DFT results

* AlO glass (atomic ratio Al:O = 40:60), Pt substitutional on Al, ⟨…⟩ over sites: r2SCAN (remark: the same calculation in HSE06 failed its lab check; a learned potential made the glass) charge-state transition level (1+/0) referenced to the VBM 0.94 eV, charge-state transition level (0/1-) referenced to the VBM 1.73 eV, charge-state transition level (1-/2-) referenced to the VBM 3.42 eV, charge-state transition level (2-/3-) referenced to the VBM 3.22 eV, charge-state transition level (1-/3-) referenced to the VBM 3.32 eV
* Al5TaTi4 (P4/mmm): r2SCAN theoretical energy band gap 0.00 eV